Computed values

At the rVV10 level, C14H14PtO16 (space group P-1) shows a CBM effective mass of 1.83 mₑ.
According to PBEsol, KTaF6 (space group Fm-3m) has a V/N of 23 Å3/atom.
According to r2SCAN, ZrTiRh (space group P4/nmm) has a principal EFG component V_zz at the Zr site of 0.69 ×10²¹ V/m², a η of the EFG at Zr of 0.00, a Zr quadrupolar coupling constant C_Q (absolute value) of 2.95 MHz, a position of the highest-frequency peak in the zirconium NQR spectrum of 0.885 MHz, a principal EFG component V_zz at the Ti site of 0.75 ×10²¹ V/m² and a η of the EFG at Ti of 0.00.
According to r2SCAN+rVV10, C16H10CdN4O4S2 (space group P-1) has a ΔE_hull of 189 meV per atom, a cohesive energy of 5.25 eV atom⁻¹ and a calculated density of 2.05 g/cc.
At the r2SCAN level, Ca6ZrSe8 (space group Fm-3m) (+1.2% biaxial strain in the (111) plane) shows a calculated band-gap energy of 2.0 eV.
At the r2SCAN+rVV10 level, Hf(BH4)4 (space group P-43m) shows a principal EFG component V_zz at the Hf site of 0.00 ×10²¹ V/m², a principal EFG component V_zz at the B site of -1.33 ×10²¹ V/m², a η of the EFG at B of 0.00, a B quadrupolar coupling constant C_Q (absolute value) of 1.31 MHz and a position of the highest-frequency peak in the boron NQR spectrum of 0.653 MHz.
At the r2SCAN level, Li4MgSeO6 (space group C2) shows an E_form of -1.9 eV atom⁻¹.
According to r2SCAN+rVV10, Ca2YAgTe4 (space group P2/m) has a ΔE_hull of 62 meV per atom, a cohesive energy of 4.19 eV atom⁻¹, a calculated density of 5.39 g/cc and a formation energy with SOC of -1.434 eV atom⁻¹.
According to r2SCAN, Sc7C2Sb3 (space group Cmmm) has a minimum scandium–carbon bond distance d_min of 2.22 angstrom and a minimum scandium–antimony bond distance d_min of 3.07 angstrom.
At the r2SCAN+rVV10 level, SnCl4 (space group P21/c) shows a K_0 of 8 GPa.
At the r2SCAN level, Ba3Ir2H12 (space group P-3m1) shows a static k value of 13.
At the r2SCAN level, SbAs2P (space group P4mm) shows a reflectivity (450 nm) of 75 %, a reflectivity (550 nm) of 77 %, a reflectivity (633 nm) of 78 % and a reflectivity (650 nm) of 77 %.
At the r2SCAN level, the TiTa2Sn2C2 (0001) surface (space group P-3m1) shows a work function φ of 4.9 eV.
According to r2SCAN, InIrO4 (space group I41md) has a V/N of 12 Å3/atom.
At the r2SCAN level, CrMnIrGa (space group F-43m) shows an interband contribution to ε_2 at 0.5 eV of 17, an interband contribution to ε_2 at 0.75 eV of 16, an interband contribution to ε_2 at 1 eV of 15, an interband contribution to ε_2 at 1.25 eV of 14, an interband contribution to ε_2 at 1.5 eV of 17 and an interband contribution to ε_2 at 2 eV of 23.
At the r2SCAN + SOC level, SnVI4 (space group C2/m) shows a μ₀M_spin of 0.16 T.
At the r2SCAN+rVV10 shifted to the HSE06 gap level, C12H10N2S2 (space group P21) shows an energy at which direct absorption first reaches 1 per micrometre of 3.57 eV, a calculated absorption threshold measured from the band-gap energy of 0.05 eV, an energy at which direct absorption first reaches 10 per micrometre of 3.75 eV, a direct-transition absorption coefficient α(589 nm) of 0.00 per μm and an ideal solar conversion efficiency of a 0.5 micron thick PV cell without phonon-assisted absorption of 1.0 %.
At the r2SCAN with HSE06 band edges level, a Ge dopant on a P site in PdP2 (space group C2/c) shows a trap level E_t − E_v (0/-1) of 0.02 eV and a trap depth E_c − E_t (0/-1) of 0.98 eV.
At the r2SCAN level, Ca3ZnGa2 (space group P4/mmm) shows an interband contribution to ε_2 at 3 eV of 7.6 and an interband contribution to ε_2 at 5 eV of 4.6.
At the r2SCAN level, Zr10Bi3Sb3 (space group P-62m) shows an average QTAIM atomic volume of Zr of 18.6 Å^3, an average QTAIM atomic volume of Bi of 30.9 Å^3 and an average QTAIM atomic volume of Sb of 30.9 Å^3.
At the r2SCAN+rVV10 with HSE06 band edges level, a Li dopant on a Cd site in CdSnP2 chalcopyrite (under the most favorable growth conditions for the defect) shows a defect formation enthalpy with the Fermi energy at midgap of 0.53 eV.
According to r2SCAN, Ni3Pd5Ag (space group Cmmm) has a calculated density of 10.91 g/cc, a ΔE vs. competing phases of 26 meV per atom, a cohesive energy of 4.15 eV atom⁻¹ and a total density of states (TDOS) at E_F of 0.75 per eV per atom.
According to HSE06 + SOC, TlP5 (space group Pmc21) has a Seebeck coefficient at zero doping and T = 900 K of -258 μV/K.
At the PBEsol level, Sn6S2Se3Te (space group C2/m) (fixed Pb6S2Se3Te cell) shows a calculated band-gap energy of 0.0 eV.